First-principles data

When Sn3Pu in Pm-3m is calculated with HISS (remark: not the ground state), the total spin moment per formula unit is 5.46 μB.

When Sc2Cs3Br9 in P63/mmc is calculated with hybrid DFT (HSE06), the total spin moment per formula unit is 0.00 μB.

When NaSb in P4/mmm is calculated with r2SCAN+rVV10, the total spin moment per formula unit is 0.00 μB.

When Th2NiS4 in P21 is calculated with DFT (r2SCAN), the total spin moment per formula unit is 0.00 μB.